Calculated properties

Compound & Space group & Case & Functional & Remark & Result \\
\hline
PbTiO3 & P21/m & - & HSE12 & - & harmonic average of the effective mass of holes over crystal directions 1.077 m0 \\
MgGa2Se2Te2 & C2 & - & BEEF-vdW & - & harmonic average of the effective mass of holes over crystal directions 0.315 m0; Voigt–Reuss–Hill shear modulus 16.82 GPa; VRH Young's modulus 42.32 GPa; polycrystalline Poisson's ratio ν (Hill average) 0.258; v_L (polycrystal) 3.379 km/s \\
ordered K0.5Na0.5SrCl3 & R3 & -1.6% isotropic strain within the (10-10) plane & r²SCAN & doubtful & harmonic average of the effective mass of holes over crystal directions 1.627 m0 \\
Cu2CdHfS4 & Fmm2 & - & GGA-PBEsol & doubtful: it relaxed to a cell whose proportions differ from the given one's by over 8% & harmonic average of the effective mass of holes over crystal directions 1.270 m0 \\
Li2AgTaSeS3 & Cc & - & r²SCAN & - & harmonic average of the effective mass of holes over crystal directions 1.221 m0 \\
In3Ga3P5As & P3m1 & - & HLE16 & - & harmonic average of the effective mass of holes over crystal directions 0.290 m0 \\
Mg3BeN2O & P4/mmm & - & GGA-PBEsol & doubtful & harmonic average of the effective mass of holes over crystal directions 1.198 m0 \\
Gd3CuO6 & P-1 & - & r²SCAN & doubtful & harmonic average of the effective mass of holes over crystal directions 1.377 m0 \\
Cd7S4Se3 & R3m & - & AK13 & - & harmonic average of the effective mass of holes over crystal directions 0.636 m0 \\
SnPtS4 & P-4m2 & - & LAK & doubtful & harmonic average of the effective mass of holes over crystal directions 1.062 m0 \\
Ba2In2O5 & I-42m & - & PBEsol+D3 & - & harmonic average of the effective mass of holes over crystal directions 2.056 m0 \\
HfZrSn2S8 & I-4m2 & - & rev-vdW-DF2 & doubtful & harmonic average of the effective mass of holes over crystal directions 1.523 m0 \\
Ba4P2FBr & P2/m & - & r2SCAN+D4 & doubtful & harmonic average of the effective mass of holes over crystal directions 2.156 m0 \\
Ag2InGaO4 & P312 & - & MVS & doubtful & harmonic average of the effective mass of holes over crystal directions 1.358 m0 \\
KAsSe3 & Immm & - & mBEEF & doubtful & harmonic average of the effective mass of holes over crystal directions 0.792 m0 \\
Mg2Zn3S2Se3 & Imm2 & +2% biaxial strain in the (010) plane, other dimensions held & GGA-PBEsol & - & harmonic average of the effective mass of holes over crystal directions 0.408 m0; total energy per atom referenced to zero strain 7.727 meV/atom; ⟨σ_∥⟩ (tension positive) 2.651 GPa \\
Na2MgSiS4 & I-42m & - & GGA-PBEsol & - & harmonic average of the effective mass of holes over crystal directions 0.965 m0; Voigt–Reuss–Hill shear modulus 14.26 GPa; VRH Young's modulus 37.68 GPa; elastic tensor component C11 51.14 GPa; elastic tensor component C12 24.93 GPa \\
Ca3Zn3BiAs2H3 & R3 & - & WC & - & harmonic average of the effective mass of holes over crystal directions 0.320 m0 \\
Cd2ZnTe3 & Cmc21 & - & r²SCAN & - & harmonic average of the effective mass of holes over crystal directions 0.267 m0 \\
CaV2PdO8 & P-3 & - & r²SCAN & doubtful: two programs disagree under PBEsol & harmonic average of the effective mass of holes over crystal directions 4.404 m0 \\
KLu2NbO6 & P21/c & - & GGA-PBEsol & - & harmonic average of the effective mass of holes over crystal directions 2.890 m0; Voigt–Reuss–Hill shear modulus 55.11 GPa; VRH Young's modulus 143.0 GPa; polycrystalline Poisson's ratio ν (Hill average) 0.298; v_L (polycrystal) 5.222 km/s \\
β-GaS & P63/mmc & uniaxial ε_[11-20] = +1.5%, ε_⊥ = 0 & rev-vdW-DF2 & - & harmonic average of the effective mass of holes over crystal directions 0.374 m0; total energy per atom referenced to zero strain 1.408 meV/atom; uniaxial normal stress (compression negative) 1.603 GPa \\
BaZn2O3 & Cmmm & - & GGA-PBEsol & doubtful & harmonic average of the effective mass of holes over crystal directions 0.860 m0 \\
SrBaNI & P-6m2 & - & GLLB-SC & doubtful & harmonic average of the effective mass of holes over crystal directions 3.411 m0 \\